{"formula": "FeCoPtNi₅", "sg": "Pmm2", "xc": "WC", "remark": "doubtful: it includes the strain energy of another functional's geometry", "formation energy from the elements [eV atom⁻¹]": -0.06}
{"formula": "TiRhPd", "sg": "P6₃/mmc", "xc": "r2SCAN", "absorption cross section per unit volume of a small sphere in water from 400 to 700 nm [μm²/μm³]": 7.9, "absorption cross section per unit volume of a small sphere in water from 700 to 1350 nm [μm²/μm³]": 3.1}